compound; symmetry; method; result
Au₃Ca₆Zn; P2₁/m, monoclinic; r2SCAN; volume of the conventional unit cell (Z = 2) 582.2 Å³
C14 Laves phase Fe₂Nb; -; HSEsol; volume of the conventional unit cell (Z = 4) 166.3 Å³
AgCo₄Cu; Amm2, orthorhombic; HISS; volume of the conventional unit cell (Z = 2) 164.4 Å³
Cu₃PdPt₂; P4/mmm, tetragonal; PBEsol; "volume of the conventional unit cell 79.16 Å³; number of formula units Z 1"
Ca2AuAs; Fm-3m; PET-OMAD-S (machine-learned potential); "volume of the conventional unit cell (Z = 4) 365.3 Å³; volume per atom 22.83 Å³"
rutile-type zinc(II) fluoride; -; rVV10; volume of the conventional unit cell (6 atoms) 72.48 Å³
Ba2ZnTeO6; C2/m; r2SCAN; "volume of the conventional unit cell (Z = 4) 564.8 Å³; volume per atom 14.12 Å³"
HgNb₄; I4/mmm, tetragonal; r2SCAN+rVV10; volume of the conventional unit cell (10 atoms) 182.7 Å³
Ge₂Ni₂PdTi; P6̄m2, hexagonal; MS-B86bl; volume of the conventional unit cell (Z = 1) 82.30 Å³
ScSi₂Y; Amm2, orthorhombic; PBEsol; "volume of the conventional unit cell 155.4 Å³; number of formula units Z 2"
B₄Hf₃N; P6₃/mmc, hexagonal; r2SCAN; "volume of the conventional unit cell (16 atoms) 165.4 Å³; volume per atom 10.34 Å³"
NaAcPb2S4; I4/mmm; MACE-MPA-0 (machine-learned potential); "volume of the conventional unit cell 432.6 Å³; number of formula units Z 2"
CsCuPt₂Si; I4̄m2, tetragonal; r2SCAN; "volume of the conventional unit cell 248.7 Å³; number of atoms in the cell 10"
In4AlP5; I-4m2; GFN1-xTB (tight binding); "volume of the conventional unit cell 507.6 Å³; number of formula units Z 2"
Cd₂GeTe₄; I4̄, tetragonal; HSE06; "volume of the conventional unit cell 473.1 Å³; number of atoms in the cell 14"
Mg₂O₈Ti₃; P4₃32, cubic; HSEsol; "volume of the conventional unit cell (Z = 4) 583.4 Å³; volume per atom 11.22 Å³"
yttrium sesquisulfide; Fddd, orthorhombic; SOGGA11; "volume of the conventional unit cell 2152 Å³; number of formula units Z 16"
Ag₄As₂Sr; R3̄m, rhombohedral; r2SCAN+SOC; volume of the conventional unit cell (hexagonal axes, Z = 3) 440.5 Å³
S₃Sn; P2₁/m, monoclinic; r2SCAN+rVV10; "volume of the conventional unit cell 195.3 Å³; number of formula units Z 2"
LaPtSn₃; I4mm, tetragonal; HSE06; "volume of the conventional unit cell 256.0 Å³; number of formula units Z 2; volume per atom 25.60 Å³"
In₄Sb₄SeZn; Cm, monoclinic; PBEsol; volume of the conventional unit cell (20 atoms) 649.1 Å³
rubidium cyanamide; C2/m, monoclinic; r2SCAN; volume of the conventional unit cell (10 atoms) 206.8 Å³
anatase titanium(IV) oxide; I4₁/amd, tetragonal; PBEsol; "volume of the conventional unit cell 136.2 Å³; number of atoms in the cell 12"
Co₂F₆Pb; P3̄1m, trigonal; SevenNet-l3i5 (machine-learned potential); volume of the conventional unit cell (Z = 1) 135.3 Å³